DFT results

BaZn13 (#226) was studied in DFT (r2SCAN), where its reflectance (450 nm) equals 70 %, its reflectance (550 nm) equals 67 %, its reflectance (633 nm) equals 67 % and its reflectance (650 nm) equals 68 %.

Within DFT (r2SCAN), Ba5MgZn4 (P4/mmm) is found to have a reflectance (450 nm) of 60 %, a reflectance (550 nm) of 60 %, a reflectance (633 nm) of 52 % and a reflectance (650 nm) of 51 %.

Within DFT (r2SCAN), Ca2InSnN (P4/mmm) is found to have a reflectance (450 nm) of 52 %, a reflectance (550 nm) of 59 %, a reflectance (633 nm) of 56 % and a reflectance (650 nm) of 56 %.

AgSb (#63) was studied in r²SCAN+rVV10, where its reflectance (450 nm) equals 65 %, its reflectance (550 nm) equals 70 %, its reflectance (633 nm) equals 73 % and its reflectance (650 nm) equals 74 %.

FeSi3 (#11) was studied in DFT (r2SCAN), where its reflectance (450 nm) equals 49 %, its reflectance (550 nm) equals 47 %, its reflectance (633 nm) equals 49 % and its reflectance (650 nm) equals 50 %.

Within DFT (r2SCAN), Y6MgIn (#123) is found to have a reflectance (450 nm) of 40 %, a reflectance (550 nm) of 54 %, a reflectance (633 nm) of 60 % and a reflectance (650 nm) of 61 %.

NiPd2Sn4 (#12) was studied in DFT (r2SCAN), where its reflectance (450 nm) equals 61 %, its reflectance (550 nm) equals 62 %, its reflectance (633 nm) equals 62 % and its reflectance (650 nm) equals 61 %.

Within DFT (r2SCAN), Sr2Pd5As2 (P4/mmm) is found to have a reflectance (450 nm) of 45 %, a reflectance (550 nm) of 43 %, a reflectance (633 nm) of 41 % and a reflectance (650 nm) of 43 %.

PdPt14Ge (Cmmm) was studied in DFT (r2SCAN), where its reflectance (450 nm) equals 66 %, its reflectance (550 nm) equals 72 %, its reflectance (633 nm) equals 76 % and its reflectance (650 nm) equals 77 %.

NbIr6Al5 (#71) was studied in DFT (r2SCAN), where its reflectance (450 nm) equals 51 %, its reflectance (550 nm) equals 49 %, its reflectance (633 nm) equals 49 % and its reflectance (650 nm) equals 50 %.

Within r²SCAN+rVV10, Y4SiPTe2 (#10) is found to have a reflectance (450 nm) of 32 %, a reflectance (550 nm) of 32 %, a reflectance (633 nm) of 35 % and a reflectance (650 nm) of 35 %.

Within DFT (r2SCAN), filled β-Mn-type Mo3Pt2N is found to have a reflectance (450 nm) of 64 %, a reflectance (550 nm) of 65 %, a reflectance (633 nm) of 63 % and a reflectance (650 nm) of 64 %.

Within DFT (r2SCAN), Sc5ZrN4 (C2/m) is found to have a reflectance (450 nm) of 27 %, a reflectance (550 nm) of 45 %, a reflectance (633 nm) of 50 % and a reflectance (650 nm) of 51 %.

Ta5WMo4 (P4/mmm) was studied in DFT (r2SCAN), where its reflectance (450 nm) equals 49 %, its reflectance (550 nm) equals 49 %, its reflectance (633 nm) equals 54 % and its reflectance (650 nm) equals 55 %.

Within DFT (r2SCAN), Sr2Cu4SnAs3 (#115) is found to have a reflectance (450 nm) of 39 %, a reflectance (550 nm) of 32 %, a reflectance (633 nm) of 36 % and a reflectance (650 nm) of 39 %.

Within DFT (r2SCAN), SrPd6Si4 (P-6m2) is found to have a reflectance (450 nm) of 43 %, a reflectance (550 nm) of 46 %, a reflectance (633 nm) of 51 % and a reflectance (650 nm) of 53 %.

Mg2PdSi2 (#127) was studied in DFT (r2SCAN), where its reflectance (450 nm) equals 53 %, its reflectance (550 nm) equals 52 %, its reflectance (633 nm) equals 50 % and its reflectance (650 nm) equals 50 %.

Sr4Pd2Ag5 (#10) was studied in DFT (r2SCAN), where its reflectance (450 nm) equals 47 %, its reflectance (550 nm) equals 53 %, its reflectance (633 nm) equals 52 % and its reflectance (650 nm) equals 52 %.

Within DFT (r2SCAN), MgZr2Pd9 (#123) is found to have a reflectance (450 nm) of 61 %, a reflectance (550 nm) of 63 %, a reflectance (633 nm) of 60 % and a reflectance (650 nm) of 59 %.

La3Cu2Au (#164) was studied in DFT (r2SCAN), where its reflectance (450 nm) equals 47 %, its reflectance (550 nm) equals 56 %, its reflectance (633 nm) equals 52 % and its reflectance (650 nm) equals 52 %.

Pd4Cu3Al (I4/mmm) was studied in DFT (r2SCAN), where its reflectance (450 nm) equals 52 %, its reflectance (550 nm) equals 60 %, its reflectance (633 nm) equals 64 % and its reflectance (650 nm) equals 65 %.

BiSc4N3 (#194) was studied in DFT (r2SCAN), where its reflectance (450 nm) equals 26 %, its reflectance (550 nm) equals 39 %, its reflectance (633 nm) equals 52 % and its reflectance (650 nm) equals 56 %.

YPdP (#194) was studied in DFT (r2SCAN), where its reflectance (450 nm) equals 39 %, its reflectance (550 nm) equals 48 %, its reflectance (633 nm) equals 49 % and its reflectance (650 nm) equals 48 %.

Sc3Pd12In (#123) was studied in DFT (r2SCAN), where its reflectance (450 nm) equals 67 %, its reflectance (550 nm) equals 59 %, its reflectance (633 nm) equals 52 % and its reflectance (650 nm) equals 52 %.

Within DFT (r2SCAN), orthorhombic PtSi (Pnma) is found to have a reflectance (450 nm) of 43 %, a reflectance (550 nm) of 41 %, a reflectance (633 nm) of 40 % and a reflectance (650 nm) of 40 %.

CaNi6P4 (#187) was studied in DFT (r2SCAN), where its reflectance (450 nm) equals 42 %, its reflectance (550 nm) equals 42 %, its reflectance (633 nm) equals 48 % and its reflectance (650 nm) equals 48 %.

Within DFT (r2SCAN), ordered Zr0.2Ti0.8Fe (#123) is found to have a reflectance (450 nm) of 48 %, a reflectance (550 nm) of 49 %, a reflectance (633 nm) of 50 % and a reflectance (650 nm) of 50 %.

BaSn2Sb2 (#166) was studied in r²SCAN+rVV10, where its reflectance (450 nm) equals 49 %, its reflectance (550 nm) equals 45 %, its reflectance (633 nm) equals 45 % and its reflectance (650 nm) equals 43 %.

Within DFT (r2SCAN), Mg4Bi (#87) is found to have a reflectance (450 nm) of 76 %, a reflectance (550 nm) of 78 %, a reflectance (633 nm) of 76 % and a reflectance (650 nm) of 76 %.

SrAu2ZnIn (I-4m2) was studied in DFT (r2SCAN), where its reflectance (450 nm) equals 63 %, its reflectance (550 nm) equals 69 %, its reflectance (633 nm) equals 71 % and its reflectance (650 nm) equals 70 %.

SrRu2Zn2C (#123) was studied in DFT (r2SCAN), where its reflectance (450 nm) equals 47 %, its reflectance (550 nm) equals 44 %, its reflectance (633 nm) equals 43 % and its reflectance (650 nm) equals 41 %.

Within DFT (r2SCAN), SrYSi3 (Cmcm) is found to have a reflectance (450 nm) of 44 %, a reflectance (550 nm) of 50 %, a reflectance (633 nm) of 54 % and a reflectance (650 nm) of 56 %.